Simulation summary

compound, space group, experimental value, functional, result
C15H10ClFO3S, P-1, -, r²SCAN+rVV10, E_hull 278 meV/atom; cohesive energy per atom 5.15 eV/atom; crystal density 1.68 g/cm³
Ti2CaO5, "Pmmn, no. 59", -, r2SCAN, E_hull 24 meV/atom; cohesive energy per atom 6.59 eV/atom; crystal density 3.49 g/cm³
CsZr6CI14, Cmce, -, r²SCAN+rVV10, E_hull 0.0 meV/atom; cohesive energy per atom 4.15 eV/atom; crystal density 5.55 g/cm³; SOC-corrected formation energy -1.197 eV/atom
LiSrLuS3, C2/m, -, r2SCAN, E_hull 9 meV/atom; cohesive energy per atom 4.97 eV/atom; crystal density 4.63 g/cm³
cubic Sn2K2O3, -, "Sn2K2O3 (rhombohedral, R-3m): density 3.98 g/cm³", r2SCAN, E_hull 0.0 meV/atom; cohesive energy per atom 3.98 eV/atom; crystal density 4.13 g/cm³; SOC-corrected formation energy -1.585 eV/atom
TlAtBr4, "C2/c, no. 15", -, r²SCAN+rVV10, E_hull 52 meV/atom; crystal density 4.96 g/cm³; SOC-corrected formation energy -0.398 eV/atom
AcPb2NaS4, "I4/mmm, no. 139", -, r²SCAN+rVV10, E_hull 0.0 meV/atom; cohesive energy per atom 4.34 eV/atom; crystal density 6.23 g/cm³; SOC-corrected formation energy -1.340 eV/atom
RaSrS2, R-3m, -, r²SCAN+rVV10, E_hull 28 meV/atom; cohesive energy per atom 4.80 eV/atom; crystal density 5.02 g/cm³; SOC-corrected formation energy -2.362 eV/atom
C10H18Cl4CoN2O2, "P-1, no. 2", -, r²SCAN+rVV10, E_hull 138 meV/atom; cohesive energy per atom 4.32 eV/atom; crystal density 1.71 g/cm³
MnNa6F12, "P-1, no. 2", -, r²SCAN+U, E_hull 26 meV/atom; crystal density 2.81 g/cm³
TaCaBaN3, "Cmcm, no. 63", -, r2SCAN, E_hull 8 meV/atom; cohesive energy per atom 5.80 eV/atom; crystal density 6.68 g/cm³; SOC-corrected formation energy -1.391 eV/atom
Ag4TeO5, "C2/c, no. 15", -, r2SCAN, E_hull 10 meV/atom; cohesive energy per atom 3.34 eV/atom; crystal density 7.75 g/cm³; SOC-corrected formation energy -0.531 eV/atom
CaRa4S5, "R-3m, no. 166", -, r²SCAN+rVV10, E_hull 51 meV/atom; cohesive energy per atom 4.71 eV/atom; crystal density 5.57 g/cm³; SOC-corrected formation energy -2.278 eV/atom
Tl3SbBr6, "P4_2/m, no. 84", -, r²SCAN+rVV10, E_hull 1 meV/atom; cohesive energy per atom 2.73 eV/atom; crystal density 6.24 g/cm³; SOC-corrected formation energy -0.797 eV/atom
C16H6CoN10, "P2_1/c, no. 14", -, r²SCAN+rVV10, E_hull 440 meV/atom; cohesive energy per atom 5.44 eV/atom; crystal density 1.62 g/cm³
LaBr2F, "R3m, no. 160", -, r²SCAN+rVV10, E_hull 3 meV/atom; cohesive energy per atom 5.08 eV/atom; crystal density 4.93 g/cm³